Simulation summary

We ran SOGGA on Cs$_{3}$NaSe (Pm$\bar{3}$m) and found that its calculated band gap is 0.3 eV.